First-principles data

crystal & symmetry & functional & result \\
\hline
Ni2Pt3 & R-3m & r2SCAN meta-GGA & cell volume V (hexagonal axes, Z = 3) 207.8 Å³ \\
V3N2 & R-3c & r2SCAN+rVV10 & cell volume V (hexagonal axes) 289.8 Å³; number of atoms in the cell 30 \\
rubidium hexafluoroantimonate (RbSbF6) & R-3 & r2SCAN meta-GGA & cell volume V (hexagonal axes, Z = 3) 386.9 Å³ \\
Ga2PSb & Ima2 & PET-MAD-S 1.6 (machine-learned potential) & cell volume V 780.5 Å³; number of formula units Z 8; volume per atom 24.39 Å³ \\
CrW2O6 & P42/mnm & r2SCAN meta-GGA & cell volume V 191.2 Å³; number of formula units Z 2 \\
Y2PdZnO6 & R-3 & MACE-MPA-0+D3(BJ) (machine-learned potential) & cell volume V (hexagonal axes, Z = 3) 354.5 Å³ \\
GaAl4BN6 & P3m1 & DFT (PBEsol) & cell volume V (Z = 1) 118.7 Å³; volume per atom 9.889 Å³ \\
Li3Zn(CO3)(PO4) & P21 & r2SCAN meta-GGA & cell volume V 264.2 Å³; number of formula units Z 2; volume per atom 10.16 Å³ \\
YP & I4/mmm & DFT (PBEsol) & cell volume V (Z = 2) 87.93 Å³ \\
RbLiZnSe2 & I-4m2 & DFT (PBEsol) & cell volume V 235.6 Å³; number of atoms in the cell 10; volume per atom 23.56 Å³ \\
PdPtSe2O6 & P-1 & r2SCAN+rVV10 & cell volume V (Z = 1) 148.7 Å³; volume per atom 14.87 Å³ \\
Ti3Nb2VN6 & Amm2 & PET-OMat-S (machine-learned potential) & cell volume V 237.5 Å³; number of atoms in the cell 24 \\